Simulation summary

Q: What does r2SCAN give for Y₅Rh₂Te [I4/mcm, tetragonal]?
A: The electronic DOS at the Fermi energy is 0.90 per eV per atom.

Task: estimate the r2SCAN result for Nb₅Fe₃ [Im3̄m, cubic].
Answer: incompressibility 159 GPa

Task: estimate the r2SCAN result for SrMg₂CrN₄ [Pmn2₁, orthorhombic] (at a temperature of 600 K).
Answer: median MFP of heat-carrying phonons 23 nm, median vg of heat-carrying phonons 3.2 km/s and median heat-carrier lifetime 6.5 ps

Q: What does r2SCAN give for Pd₇Cu₄Ag [C2/m, monoclinic]?
A: The number of electrons in occupied 4d states per Pd atom is 9.4, the palladium 4d band centre (filled states only, Fermi level at zero) is -2.47 eV, the number of electrons in occupied 3d states per Cu atom is 9.8, the copper 3d band centre (filled states only, Fermi level at zero) is -2.02 eV, the number of electrons in occupied 4d states per Ag atom is 9.8 and the silver 4d band centre (filled states only, Fermi level at zero) is -4.45 eV.